DFT results

Crystal & Symmetry & Method & Rise of pressure for each kelvin at fixed volume and 300 K by a learned potential [MPa/K] \\
\hline
CuAu-type MgIn & - & PET-OMAD & 3.54 \\
Zr$_2$GeAs & Cmcm, no. 63 & PET-OMAD & 4.56 \\
Hf$_3$AlN & Cmcm, no. 63 & PET-OMAD & 3.06 \\
MnFeBe$_4$ & P$\bar{3}$m1, no. 164 & PET-OMat & 5.16 \\
TaOsSb & F$\bar{4}$3m, no. 216 & PET-OMat & 3.39 \\
Li$_2$Ni$_5$ZnAl$_2$ & R3m, no. 160 & PET-OMat & 5.31 \\
Hf$_2$O & P$\bar{3}$m1, no. 164 & PET-OMAD & 4.84 \\
YRuSi3 & I4mm & PET-OMat & 3.71 \\